Simulation summary

With DFT (r2SCAN), we obtain for Mg2AsN3 [Cmc21] an average ħω_LO of 90 meV.

With hybrid DFT (HSE06), we obtain for C6H15N3O7 [P21] a calculated band-gap energy of 5.73 eV.

With r2SCAN+rVV10, we obtain for Y4SbTe2Se [P2/m] a reflectivity (450 nm) of 25 %, a reflectivity (550 nm) of 22 %, a reflectivity (633 nm) of 23 % and a reflectivity (650 nm) of 25 %.

With DFT (PBEsol), we obtain for cubic InFe7N2 [Fm-3m] (-0.75% (001) biaxial strain) a spin polarisation near the Fermi level of -20.55 % and a maximum atom-resolved spin moment of 3.012 μ_B.

With DFT (r2SCAN), we obtain for cubic GaIrMnTa [F-43m] a calculated direct band gap of 0.68 eV and a bandgap calculated with spin–orbit coupling (SOC) of 0.25 eV.

With DFT (r2SCAN), we obtain for Mg8Pt2In [C2/m] a shortest Mg–Pt bond length of 2.60 Å and a shortest Mg–In bond length of 3.01 Å.

With hybrid DFT (HSE06), we obtain for Pd substituting for Zr in a-Zr33.33O66.67 (remark: this method missed its lab check; a learned potential made the glass; only 3 of 6 sites gave a value; often inside a band) a standard deviation of the vertical -3 → -4 trap level above the valence band edge, taken over sites of 0.00 eV.

Calculations on full-Heusler AlRu2Ti with hybrid DFT (HSE06) yield a volume of 13.7 Å³ per atom.

With DFT (r2SCAN), we obtain for rhombohedral RbBO2 (rubidium metaborate) [R-3c] a convex hull distance ΔE_hull of 0.0 meV per atom, a cohesive energy (E_coh) of 5.60 eV per atom and a D_calc of 3.30 g/cm³.

Calculations on triclinic C14H18Cl2N2Pd [P-1] with r2SCAN+rVV10 yield a convex hull distance ΔE_hull of 148 meV per atom, a cohesive energy (E_coh) of 4.67 eV per atom and a D_calc of 1.82 g/cm³.

With DFT (r2SCAN), we obtain for orthorhombic AlZnMg2 [Amm2] a spectral width of the hyperbolic regime of 0.00 eV and a mean ε2 over 800–2500 nm (interband only, no Drude term) of 40.

With DFT (r2SCAN), we obtain for triclinic GaZn7Pd4La [P1] (intermediate defect pair) a minimum distance between the two gallium atoms of 3.545 Å.